Calculated properties

Formula  Symmetry  Theory  Result
NaBiS2  C2/c, #15  r2SCAN+rVV10  volume of the unit cell 373.3 Å³; number of atoms in the cell 16
Mg3Si2GeP6  P31m  PBEsol  volume of the unit cell (12 atoms) 258.6 Å³
Gd5Pb3  P6_3/mcm, #193  r2SCAN  volume of the unit cell 489.0 Å³; number of atoms in the cell 16
Ca2Al2S5  C2/c  HSE06  volume of the unit cell 1647 Å³; number of atoms in the cell 72
CdHg2BeTe4  I-4, #82  MACE-MPA-0 (machine-learned potential)  volume of the unit cell (16 atoms) 526.8 Å³; volume per atom 32.93 Å³
AlSbO3  R3m  HSE06  volume of the unit cell (hexagonal axes, Z = 3) 170.9 Å³
SnHgS2  P-3m1, #164  r2SCAN  volume of the unit cell 106.8 Å³; number of atoms in the cell 4
Lu2PtH2Se  P-6m2, #187  r2SCAN+D3  volume of the unit cell 91.20 Å³; number of formula units Z 1